compound	symmetry	functional	result
stannite-type CZGS	-	N12	unit cell volume 291.5 Å³; number of formula units Z 2
Sc₃K₃Se₂STe₃	Cm, No. 8	PET-MAD-S 1.6 (machine-learned potential)	unit cell volume (24 atoms) 685.6 Å³; volume per atom 28.56 Å³
β-sodium disulfide	-	PET-OMat-S (machine-learned potential)	unit cell volume (8 atoms) 180.8 Å³
HfZrNb2O8	C2/m	PBE	unit cell volume 299.8 Å³; number of formula units Z 2
Pt₃Ti₂	Cmcm, No. 63	PBEsol	unit cell volume (Z = 4) 305.0 Å³
In31MoO32	P4mm	r2SCANh	unit cell volume (Z = 1) 1152 Å³; volume per atom 18.00 Å³
Ag2Si	P4/nmm	PET-OMAD-S (machine-learned potential)	unit cell volume 100.5 Å³; number of formula units Z 2
Hg₃CdTe₄	R3m, No. 160	PBEsol	unit cell volume (hexagonal axes) 826.2 Å³; number of formula units Z 3